{"compound": "Al4GeS7", "space_group": "Pmn21", "method": "r2SCAN", "shear modulus [GPa]": 14.1, "Young's modulus [GPa]": 35.8, "Poisson ratio": 0.27, "density [g/cm³]": 2.34, "hydrostatic bulk modulus [GPa]": 25.8, "universal anisotropy index": 1.1}
{"compound": "Hf2TaAg", "space_group": "P4/mmm", "method": "r2SCAN", "states at the Fermi level per eV per atom of its element (Hf 5d)": 0.69, "states at the Fermi level per eV per atom of its element (Ta 5d)": 0.50, "states at the Fermi level per eV per atom of its element (Ag 4d)": 0.049}